First-principles data

When V2MoRu (Fm-3m) is calculated with r²SCAN, the specific surface energy of the easiest face in its most favourable termination is 2.83 J/m2 and the work function Φ for the most stable facet and termination is 4.72 eV. When Zr4BN3 (Pm-3m) is calculated with r²SCAN, the specific surface energy of the easiest face in its most favourable termination is 1.54 J/m2 and the work function Φ for the most stable facet and termination is 2.26 eV.